Calculated properties

We ran r²SCAN with HSE06 band edges on a Se_Zn center in Zn2SeS (R3m, rhombohedral) (Wyckoff position 3a (0, 0, 0)) (remark: further charges may be stable) and found that its zero-phonon line for hole capture in charge state -2 is 1.78 eV, its dFC (hole capture, initial charge state -2) is 0.64 eV, its average phonon energy for hole capture in charge state -2 is 17 meV, its HR factor S, lower limit (h⁺ capture, charge state -2) is 37.8, its classical hole capture barrier from the configuration coordinate diagram (initial charge -2) is 0.51 eV and its Eem (radiative h⁺ capture, initial charge -2) is 1.14 eV.
When TlSe-type GaInSe2 is calculated with HSE06 with spin–orbit coupling, the undoped Seebeck coefficient α at room temperature (scattering rate ∝ DOS) is -154 μV/K, the undoped Seebeck coefficient α at 600 K (scattering rate ∝ DOS) is -106 μV/K and the undoped Seebeck coefficient α at 900 K (scattering rate ∝ DOS) is -91 μV/K.
When a Va_Ge center in gamma-Sr2GeSe4 (in the growth environment that most promotes this defect) is calculated with r²SCAN+rVV10 with HSE06 band edges, the formation energy at the VBM for charge state +2 is 0.14 eV, the formation energy at the VBM for charge state +1 is 1.16 eV, the formation energy at the VBM for charge state 0 is 2.39 eV, the formation energy at the VBM for charge state -1 is 4.50 eV, the formation energy at the VBM for charge state -2 is 6.35 eV and the formation energy at the VBM for charge state -3 is 8.08 eV.
We ran vdW-DF-cx on Ti2CoGe2(1 0 0) (P4/mbm, tetragonal) (12.1 Å thick) (remark: doubtful: it includes the strain energy of another functional's geometry) and found that its specific surface energy is 2.1 J/m2.
We ran hybrid DFT (HSE06) on MoNb2SiTe6 (Pnma, orthorhombic) and found that its calculated bandgap energy is 0.8 eV.
When a neutral Va_Al center (site 3 of 3) in Al5GaPAs5 (R3, rhombohedral) (supercell size: 24 atoms) is calculated with DFT-PBEsol, the calculated max. energy gap near EF is 0.979 eV and the calculated energy of the lowest unoccupied state relative to the highest occupied state is 0.000 eV.
We ran r²SCAN+rVV10 on Ag3TaSe4 (P-43m) and found that its formation energy relative to the convex hull is 11 meV/atom, its cohesive energy is 4.01 eV atom⁻¹, its density ρ is 5.85 g cm⁻³ and its DFT+SOC formation energy is -0.423 eV atom⁻¹.
When SrTa2O6 (strontium metatantalate) (P-31m, trigonal) ((10-10) biaxial strain, ε∥ = +2.4%, ε⊥ = 0) is calculated with GLLB-SC (remark: doubtful), the hole effective mass (harmonic mean over directions) is 1.735 m₀.
We ran r²SCAN+rVV10 on Sn3CrSe6 (R3, rhombohedral) and found that its d ln μ/d ln V of the magnetic moment μ is 0.92 and its incompressibility K is 56.9 GPa.
We ran DFT (r2SCAN) on Sc3CNS (P-3m1, trigonal) and found that its current spin polarisation P is -18 %.
We ran DFT (r2SCAN) on GaRbO2 (I-42d, tetragonal) and found that its formation energy relative to the convex hull is 0.0 meV/atom, its cohesive energy is 4.33 eV atom⁻¹ and its density ρ is 4.79 g cm⁻³.
When InGa3As4 (I-42m) is calculated with HSE06+D3, the volume per atom is 23 Å3/atom.
We ran r²SCAN+rVV10 on Sr4As2O(0 0 1) (I4/mmm, tetragonal) and found that its surface ionization potential (IP) is 3.2 eV.
We ran DFT (LDA) on Al substituting for Ni in Mg2Ni3B (R-3m) (1 in 12) and found that its density of states within about 0.4 eV of the Fermi energy is 0.415 states/eV per atom.
When BaLaInO4 (barium lanthanum indate) (P21/c, monoclinic) is calculated with DFT (r2SCAN), the ion-clamped dielectric constant is 4.21, the ε0 − ε∞ is 18.1, the refractive index n is 2.05, the birefringence is 0.019, the normal-incidence reflectivity from ε∞ is 0.119 and the electronic contribution to the polarizability is 14.1 Å³ per formula unit.
We ran HSE06 with spin–orbit coupling on hole carriers in WZnCa2N4 (Pmn21, orthorhombic) and found that its (S²σ/τ)_max at room temperature is 15 ×10¹⁰ W/(m K² s), its (S²σ/τ)_max at T = 600 K is 21 ×10¹⁰ W/(m K² s) and its (S²σ/τ)_max at T = 900 K is 23 ×10¹⁰ W/(m K² s).
When ZnPd4Ti4 (I4/mmm, tetragonal) is calculated with DFT (r2SCAN), the intensity reflection coefficient at 450 nm is 53 %, the intensity reflection coefficient at 550 nm is 52 %, the intensity reflection coefficient at 633 nm is 52 % and the intensity reflection coefficient at 650 nm is 52 %.
When ZnSnAs2 (P-4m2) (at 600 K) is calculated with r²SCAN+rVV10, the phonon frequency below which 50% of the heat is carried is 43 cm^-1 and the phonon frequency below which 90% of the heat is carried is 97 cm^-1.
We ran r²SCAN+U on Mo4UNa4O16 (I41/a, tetragonal) and found that its μ_U is 1.71 μ_B.
When a K_Ba center in BaZr(BO3)2 (barium zirconium borate) (R-3, rhombohedral) is calculated with r²SCAN with HSE06 band edges (remark: further charges may be stable), the unpaired electron count at charge 0 is 1 and the unpaired electron count at charge -1 is 0.00.
When the Sb/CdS(000-1) metal-semiconductor junction is calculated with DFT (r2SCAN), the interface energy per unit area is 0.47 J/m2.
We ran r²SCAN+rVV10 shifted to the HSE06 gap on SnY3Rb3S8 (R-3m, rhombohedral) and found that its refractive index at 589 nm (E ⊥ c) is 2.34 and its refractive index at 589 nm for light polarized along c is 2.19.
When GdSr3Sb3 (Cc, monoclinic) is calculated with r²SCAN+rVV10, the shortest Gd–Sb distance is 3.12 Å and the shortest Sr–Sb distance is 3.23 Å.
When TaHf2C2 (R-3m, rhombohedral) is calculated with r²SCAN-L, the volume per atom is 14 Å3/atom.